Computed values

Cs2TlFeF6 (Fm-3m) by DFT-HSE06 -> band gap narrowing due to parallel spin alignment (HSE06) 0.29 eV, HSE06 band gap Eg for ferromagnetic ordering 3.64 eV
CdNiF5 (No. 15) by DFT-HSE06 -> band gap narrowing due to parallel spin alignment (HSE06) 1.04 eV, HSE06 band gap Eg for ferromagnetic ordering 2.02 eV
CrF4 (chromium tetrafluoride) (No. 14) by DFT-HSE06 -> band gap narrowing due to parallel spin alignment (HSE06) 0.21 eV, HSE06 band gap Eg for ferromagnetic ordering 2.72 eV
Li2MnCl4 (No. 12) by DFT-HSE06 -> band gap narrowing due to parallel spin alignment (HSE06) 0.60 eV, HSE06 band gap Eg for ferromagnetic ordering 4.94 eV